Ba1 Fr2 Nb2 O7 (space group C2/m) by r²SCAN → unit cell volume 419.3 Å³, number of formula units Z 2
Cu1 In2 Rh3 (space group P4/mmm) by r²SCAN → cell volume V 91.14 Å³, number of formula units Z 1, volume per atom 15.19 Å³
S4 V1 Y1 (space group I41/a) by PET-OMAD-S (machine-learned potential) → unit cell volume (24 atoms) 499.8 Å³
BaAl2O4 (space group P212121) by r²SCAN → unit-cell volume (Z = 4) 416.9 Å³
Ge1 Li8 O6 (space group P63cm) by GGA-PBEsol → cell volume V (30 atoms) 278.5 Å³, volume per atom 9.284 Å³
spinel ZnSc2S4 by HSE → unit-cell volume (56 atoms) 1160 Å³
Ba2V2Se2OF2 (space group I4/mmm) by HSE (remark: not the ground state) → cell volume V 350.4 Å³, number of formula units Z 2
Ge5 Na1 (space group P-421m) by DFT-LDA → cell volume V (12 atoms) 240.7 Å³, volume per atom 20.06 Å³
Ta1 Te4 (space group P4/mcc) by r²SCAN → conventional cell volume (Z = 2) 303.0 Å³
Co7 Ti1 (space group P-6m2) by EAM (force field) → cell volume V 94.90 Å³, number of atoms in the cell 8, volume per atom 11.86 Å³
Fe3 Ga5 O12 (space group P21) by r²SCAN → unit cell volume (40 atoms) 414.0 Å³
Ba1 C1 Cd1 F2 O3 (space group P63/m) by r²SCAN+D4 → unit cell volume (Z = 2) 212.1 Å³, volume per atom 13.26 Å³
Al1 As2 Ga2 P1 (space group P3m1) by GFN1-xTB (tight binding) → cell volume V (Z = 2) 273.0 Å³, volume per atom 22.75 Å³
SrTa2V2O11 (space group R-3m) by PBE+U → volume of the conventional unit cell (hexagonal axes) 747.4 Å³, number of formula units Z 3
Au1 Si3 Y1 (space group P2/m) by r²SCAN → unit cell volume (10 atoms) 186.7 Å³
InAl3Te2S2 (space group Cm) by HSE06+D3 → unit cell volume 438.0 Å³, number of formula units Z 2, volume per atom 27.37 Å³